DFT results

NbZr2W3N6 (P3m1) | MACE-MPA-0 (machine-learned potential) | volume of the conventional unit cell (Z = 1) 134.7 Å³
Cd1 Te2 Zn1 (P-4m2, No. 115) | HISS | volume of the conventional unit cell 252.1 Å³ | number of formula units Z 2 | volume per atom 31.52 Å³
Ti2IrPtCu2Al2 (P-4m2) | PET-OMat-S (machine-learned potential) | volume of the conventional unit cell (Z = 1) 114.9 Å³
Al1 As4 B3 (C2/m, No. 12) | GFN1-xTB (tight binding) | volume of the conventional unit cell (32 atoms) 483.7 Å³ | volume per atom 15.12 Å³
Ba3SmRu2O9 (P63/mmc) | DFT (r2SCAN) | volume of the conventional unit cell (30 atoms) 449.4 Å³
S3 Sn2 Te1 (P3m1, No. 156) | PBE+D3(BJ) | volume of the conventional unit cell 145.9 Å³ | number of atoms in the cell 6
In2 S4 Te1 (P42/mcm, No. 132) | DFT (r2SCAN) | volume of the conventional unit cell (Z = 2) 399.7 Å³
Al8 B1 Ir4 (I41/acd, No. 142) | DFT (r2SCAN) | volume of the conventional unit cell (104 atoms) 1524 Å³
Se4 Ta1 Y1 (C2/c, No. 15) | SevenNet-l3i5 (machine-learned potential) | volume of the conventional unit cell 609.7 Å³ | number of atoms in the cell 24
Ga2 Se3 (P61, No. 169) | hybrid DFT (HSE06) | volume of the conventional unit cell (30 atoms) 765.7 Å³
alpha-alane (AlH3) | B3LYP | volume of the conventional unit cell (hexagonal axes, Z = 6) 219.4 Å³ | volume per atom 9.140 Å³
Co2 In9 K1 (P6/mmm, No. 191) | r²SCAN+rVV10 | volume of the conventional unit cell 277.2 Å³ | number of formula units Z 1 | volume per atom 23.10 Å³